Simulation summary

GW (G0W0@r2SCAN) predicts that Ca2BN2F (Pnma, No. 62) has a theoretical bandgap energy of 5.0 eV.
GW (G0W0@r2SCAN) predicts that HfS2 (R-3m) has a theoretical bandgap energy of 2.1 eV. As measured, HfS2 (P-3m1) has a band gap of 1.96 eV (n-type).
r2SCAN + spin-orbit coupling gives electrons in TlNdSe2 (R-3m) a maximum power factor per unit relaxation time (PF/τ) at 300 K of 24 ×10¹⁰ W/(m K² s), a maximum power factor per unit relaxation time (PF/τ) at 600 K of 52 ×10¹⁰ W/(m K² s) and a maximum power factor per unit relaxation time (PF/τ) at 900 K of 76 ×10¹⁰ W/(m K² s).
r2SCAN predicts that Nb2Ni2Au (P4/mbm) has a 4d-projected electron count per Nb site in the occupied bands of 4.4, an occupied Nb 4d band centre relative to EF of -2.74 eV, a 3d-projected electron count per Ni site in the occupied bands of 8.7, an occupied Ni 3d band centre relative to EF of -2.68 eV, a 5d-projected electron count per Au site in the occupied bands of 9.5 and an occupied Au 5d band centre relative to EF of -5.32 eV.
r2SCAN+U predicts that Zn4Cr3TiP8O28 (P1, No. 1) has an atomic volume of 11 Å^3/atom.
r2SCAN gives Ta4CoP (P4/mcc) a percentage lattice strain Δa/a at 1% volume dilatation of 0.33 and a Δc/c (%) per 1% ΔV/V of 0.35.
r2SCAN predicts that Cu2RhSr (R3m, No. 160) has a ħω_p of 4.61 eV, a root mean square (RMS) electron velocity on the Fermi surface of 6.06 ×10⁵ m/s, an interconnect figure of merit ρλ of 14.4 ×10⁻¹⁶ Ω m², a lowest free-carrier plasma energy of 2.98 eV, a maximum plasma energy ħω_p of 5.23 eV and a ρλ product along the best axis of 10.9 ×10⁻¹⁶ Ω m².
r2SCAN predicts that a C atom occupying a B lattice site (CB) in Cu2Rh4Sc2B (I4/mmm, No. 139) (sublattice concentration 1/4) has a DOS near EF (about ±0.4 eV) of 0.272 states/eV per atom.
r2SCAN gives ordered Mg0.5Zn0.5Ga3 (P4/mmm, No. 123) a width of the hyperbolic frequency range of 0.00 eV and an average imaginary part of the interband relative permittivity (800–2500 nm) of 115.
r2SCAN gives Ir2ScSi (Cmcm, No. 63) a Re(ε) at 633 nm of 5.5 and an ε2 at 633 nm of 15.
r2SCAN+rVV10 predicts that amorphous Al72Si18Y10 oxide (remark: a learned potential made the glass) has a volumetric mass density of 3.272 g/cm^3, a tensile modulus of 129.627 GPa, an average cation coordination number of 4.709, a mean bond length of 1.857 angstrom and a per-atom formation energy of -3.234 eV per atom.
r2SCAN gives TiNbCrMn (F-43m) an absorptive part of the interband relative permittivity at 3 eV of 27 and an absorptive part of the interband relative permittivity at 5 eV of 14.